DFT results

| formula | space group | system | theory | remark | result |
|---|---|---|---|---|---|
| LiYSe2 | R3m | - | WC | - | hole mass (harmonic mean over directions) 0.472 m_e |
| MgNiF5 | C2/c | - | r2SCAN+U | - | mean Bader basin volume (Mg) 4.7 Å³; mean Bader basin volume (Ni) 7.0 Å³; mean Bader basin volume (F) 13.8 Å³ |
| Ca2ZnN2 | I4/mmm | O on N's site, in the growth that favours it most | r2SCAN with HSE06 band edges | - | formation energy with Fermi level at valence band top (charge +1) 0.01 eV |
| Hg3S2Te | R3m | - | r²SCAN | without LO-TO splitting | highest zone-center phonon frequency 267 cm⁻¹ |
| Pb2VO2F5 | P-1 | - | r²SCAN | - | electrons per atom (filled shells, O 2p) 4.6; band centre from the valence band top (filled shells, O 2p) -2.28 eV; electrons per atom (filled shells, F 2p) 5.6; band centre from the valence band top (filled shells, F 2p) -3.27 eV |
| CdAlSbSe | R3m | valence-band holes | HSE06+SOC | - | highest power factor over relaxation time (300 K) 3.2 ×10¹⁰ W/(m K² s); highest power factor over relaxation time (600 K) 10 ×10¹⁰ W/(m K² s); highest power factor over relaxation time (900 K) 20 ×10¹⁰ W/(m K² s) |
| famatinite Cu3SbS4 | - | - | HSE06+SOC | - | undoped conductivity over relaxation time (300 K) 0.00060 ×10¹⁸ per Ω m s; undoped conductivity over relaxation time (600 K) 0.12 ×10¹⁸ per Ω m s; undoped conductivity over relaxation time (900 K) 0.93 ×10¹⁸ per Ω m s |
| LaAg2In2 | I4/mmm | - | r²SCAN | - | unscreened plasma energy of free electrons 5.30 eV; least unscreened plasma energy over polarisations 4.20 eV; lowest plasmon 10.65 eV; plasmonic quality −ε1/ε2 at 633 nm 0.42; sunlight absorbed by an opaque piece 38 %; daylight through a 10 nm film 34 % |
| AgPtAuO4 | Imma | - | r²SCAN | - | electrons per atom (filled shells, Ag 4d) 9.8; band centre from the Fermi level (filled shells, Ag 4d) -2.51 eV; electrons per atom (filled shells, Pt 5d) 7.6; band centre from the Fermi level (filled shells, Pt 5d) -4.17 eV; electrons per atom (filled shells, Au 5d) 8.9; band centre from the Fermi level (filled shells, Au 5d) -4.85 eV |
| BeCdGeS3O | P1 | +2% equibiaxial strain in (010), other strain components zero | HSE | - | theoretical band gap 2.8 eV |
| C14H15BrN2O2 | C2 | - | r2SCAN+rVV10 | - | field gradient Vzz (Br) 79.2 ×10²¹ V/m²; field gradient's asymmetry (Br) 0.07; quadrupole coupling size (Br) 591 MHz; highest NQR line (Br) 296 MHz |
| C20H16N4O16Pr2 | P-1 | - | r2SCAN+rVV10 | 4f levels left out | energy above hull 137 meV/atom; density 2.45 g/cm³ |
| YMgAu6 | C2/m | - | r²SCAN | - | interband ε2 (3 eV) 7.2; interband ε2 (5 eV) 5.9 |
| sinoite (Si2N2O) | - | defect pair of an aluminum dopant on a silicon site and oxygen on the nitrogen site (AlSi–ON) | HSE | - | transition level above valence band (+1/0) 0.05 eV; transition level below conduction band (+1/0) 6.55 eV |
| YRh2(110)/YFeO3(100) | - | - | r2SCAN+rVV10 with HSE06 band edges | this method failed a lab check: a barrier's change between two metals on one substrate | electron barrier 0.83 eV; hole barrier 2.80 eV |
| Y10Ta4O25 | Pm | - | HSE | - | theoretical band gap 4.9 eV |
| infinite-layer SrCuO2 | P4/mmm | +3.6% uniaxial strain along [110] | r²SCAN | - | resistivity at 300 K 15 μΩ cm |
| Dy2VO5 | Pnma | - | r2SCAN+U | - | shear modulus 73 GPa; Young's modulus 188 GPa |
| LiAg2PdBr6 | P1 | - | HSE | - | theoretical band gap 1.2 eV |
| Sc16Sb15Te | Im-3m | - | r2SCAN+rVV10 | - | shear modulus 43 GPa; Young's modulus 108 GPa |
| InBi4 | C2/m | - | r2SCAN+rVV10 | - | unscreened plasma energy of free electrons 5.20 eV; least unscreened plasma energy over polarisations 3.88 eV; lowest plasmon 12.84 eV; plasmonic quality −ε1/ε2 at 633 nm 1.3; sunlight absorbed by an opaque piece 19 %; daylight through a 10 nm film 19 % |
| Tl2ReCl6 | Fm-3m | - | r2SCAN+rVV10 | - | gap slope with pressure -76.4 meV/GPa; theoretical gap slope with log volume 1.87 eV; theoretical least direct gap slope with log volume 1.23 eV; log moment slope with log volume 0.10; hydrostatic bulk modulus 24.5 GPa |
| Ca2Cr2O5 | Cm | cobalt dopant on a chromium site (CoCr) (4-fold site), substituted fraction x = 1/8 | r2SCAN+rVV10 | not the ground state; doubtful: it includes the strain energy of another functional's geometry | substitution energy 1.4 eV |
| C7H4IN | P21/c | - | r2SCAN+rVV10 | - | quadrupole coupling size (I) 1814 MHz; highest NQR line (I) 543 MHz |